Q: What does Boltzmann equation in r2SCAN+rVV10, with I's mass set to 35.5 give for ErSI (R-3m) (temperature: 300, mass of: I, mass: 35.5)?
A: The orientation-averaged phonon thermal conductivity at 300 K from the Boltzmann transport equation using r²SCAN and a modified mass for one element is 2.57 W/m·K, the lattice thermal conductivity along the most conductive direction at 300 K (BTE, r2SCAN, atomic mass of one element changed) is 3.44 W/m·K, the lattice thermal conductivity along the least conductive direction at 300 K (BTE, r2SCAN, one element's atomic mass modified) is 0.83 W/m·K, the κ_lat anisotropy ratio (max/min) at 300 K from the r2SCAN phonon BTE with mass substitution on a single element is 4.16, the isotopically pure average lattice thermal conductivity at 300 K (r2SCAN, BTE, one element's mass changed) is 2.58 W/m·K and the mean phonon Γ/ω at 300 K (r2SCAN BTE, atomic mass of one species altered) is 2.3 %.